DFT results

We ran r2SCAN meta-GGA on K2LiRh3F12 (R-3m) and found that its m*_DOS (electrons) is 21 m0, its N_C (300 K) is 2.4e+21 per cm³, its CB1–CB2 separation is 0.00 eV, its m_h* is 9.1 m0, its valence-band density-of-states effective mass is 9.6 m0 and its effective density of states at the valence band edge at 300 K is 7.5e+20 per cm³.

When Gd3TaO7 (Cmcm) is calculated with r2SCAN meta-GGA, the Pugh's ratio B/G is 1.67, the longitudinal elastic wave velocity (v_l) is 5.57 km s⁻¹, the S-wave velocity V_S is 3.21 km s⁻¹, the mean acoustic wave velocity is 3.57 km s⁻¹, the T_D is 446 K and the glass limit of κ_lat is 1.2 W/(m K).